Simulation summary

r2SCAN predicts that Co2InMg6 (space group Immm) has an average partial charge on magnesium by Bader partitioning of 1.39 e, an average partial charge on cobalt by Bader partitioning of -2.85 e and an average partial charge on indium by Bader partitioning of -2.65 e.
r2SCAN predicts that Co2Si2Sm (space group I4/mmm) has an average partial charge on samarium by Bader partitioning of 1.56 e, an average partial charge on cobalt by Bader partitioning of -0.59 e and an average partial charge on silicon by Bader partitioning of -0.18 e.
r2SCAN predicts that NiPRu (space group P4/nmm) has an average partial charge on nickel by Bader partitioning of 0.18 e, an average partial charge on ruthenium by Bader partitioning of 0.03 e and an average partial charge on phosphorus by Bader partitioning of -0.21 e.
r2SCAN predicts that TiVW (space group P-1) has an average partial charge on titanium by Bader partitioning of 0.50 e, an average partial charge on vanadium by Bader partitioning of 0.32 e and an average partial charge on tungsten by Bader partitioning of -0.82 e.
r2SCAN gives Ag4GaZn (space group Pnma) an average partial charge on silver by Bader partitioning of -0.12 e, an average partial charge on zinc by Bader partitioning of 0.27 e and an average partial charge on gallium by Bader partitioning of 0.22 e.
r2SCAN gives PtSi3P2 (space group P1) an average partial charge on platinum by Bader partitioning of -1.27 e, an average partial charge on silicon by Bader partitioning of 1.36 e and an average partial charge on phosphorus by Bader partitioning of -1.41 e.
r2SCAN predicts that C3LiN3O3Sr (space group C2/c) has an average partial charge on lithium by Bader partitioning of 0.90 e, an average partial charge on strontium by Bader partitioning of 1.69 e, an average partial charge on carbon by Bader partitioning of 1.85 e, an average partial charge on oxygen by Bader partitioning of -1.35 e and an average partial charge on nitrogen by Bader partitioning of -1.36 e.
r2SCAN predicts that KMgP3O9 (space group P-6c2) has an average partial charge on potassium by Bader partitioning of 0.90 e, an average partial charge on magnesium by Bader partitioning of 1.80 e, an average partial charge on phosphorus by Bader partitioning of 3.88 e and an average partial charge on oxygen by Bader partitioning of -1.59 e.